DFT results

Within PET-MAD-S 1.6 (machine-learned potential), Pd2Pb (Pnma) is found to have a bulk modulus of 99 GPa.

Within r2SCAN meta-GGA, 119Sn Mössbauer spectroscopy of YMg2ZnSn2 (Pmc21, no. 26) is found to have a mean isomer shift against CaSnO3 or SnO2 of 1.85 mm/s.

Within N12, the (010) surface of PdAgS4 (P2/c, no. 13) (3.9 Å film) (remark: doubtful: it includes the strain energy of another functional's geometry) is found to have a surface energy of 0.0 J/m2.

the cubic ErMg(100)/monoclinic La2Si2O7(011) interface was studied in r2SCAN+rVV10, where its shortest distance across equals 2.19 Å and its interface dipole equals 3.15 eV.

delafossite palladium cobalt oxide (R-3m, no. 166) was studied in r2SCAN+U, where its states at the Fermi level equals 0.12 per eV per atom.

SrIr6Si4 (P-6m2, no. 187) was studied in r2SCAN meta-GGA, where its interband ε2 (0.5 eV) equals 32, its interband ε2 (0.75 eV) equals 28, its interband ε2 (1 eV) equals 24, its interband ε2 (1.25 eV) equals 26, its interband ε2 (1.5 eV) equals 24 and its interband ε2 (2 eV) equals 22.

Within r2SCAN meta-GGA, TaVPd (P4/nmm, no. 129) is found to have an absorption of a small sphere in water (400 to 700 nm) of 11 μm²/μm³ and an absorption of a small sphere in water (700 to 1350 nm) of 4.0 μm²/μm³.

AgNi2Au2Sn (Imm2) was studied in GGA-PBEsol, where its density of states within about 0.4 eV of the Fermi level equals 0.777 states/eV per atom and its highest zone-centre vibration of the computed cell equals 291.2 cm⁻¹.

Mg2Ga2Se5 (P-3m1, no. 164) was studied in r2SCAN+rVV10, where its lattice thermal conductivity along a at 300 K by the Boltzmann equation in r2SCAN equals 7.50 W/(m K), its lattice thermal conductivity along b at 300 K by the Boltzmann equation in r2SCAN equals 7.50 W/(m K), its lattice thermal conductivity along c at 300 K by the Boltzmann equation in r2SCAN equals 1.00 W/(m K), its free path beyond which half of the heat is carried at 300 K by the Boltzmann equation in r2SCAN equals 31.3 nm, its mean lattice thermal conductivity with one isotope of each element at 300 K by the Boltzmann equation in r2SCAN equals 5.46 W/(m K) and its share of the heat-carrying phonons' scattering that is by four-phonon collisions at 300 K by the Boltzmann equation in r2SCAN equals 8.3 %.

Pd5Si (C2/m, no. 12) was studied in r2SCAN meta-GGA, where its elastic constant (C46) equals 8.7 GPa.

P-type conduction in HfCuSiAs (P4/nmm, no. 129) was studied in r2SCAN + spin-orbit coupling (remark: The undoped crystal's own electrons and holes change the coefficient by 10 μV/K or more up to 10²¹ per cm³ at 300 K, up to 10²¹ at 600 K and up to 10²¹ at 900 K, and the second set's often at heavier doping and lower temperature too. Those values, of which some even have their sign reversed, hang on the overlap, and on giving electrons and holes the same relaxation time. r2SCAN can close a real gap), where its Seebeck coefficient at 600 K (doping 1e+18 per cm³) equals -14 μV/K, its Seebeck coefficient at 600 K (doping 1e+19 per cm³) equals -14 μV/K, its Seebeck coefficient at 600 K (doping 1e+20 per cm³) equals -14 μV/K and its Seebeck coefficient at 600 K (doping 1e+21 per cm³) equals -19 μV/K.

The (100) surface of Fe4Co3Pd (I4/mmm) (9.6 Å film) was studied in HISS, where its theoretical band gap equals 0.0 eV.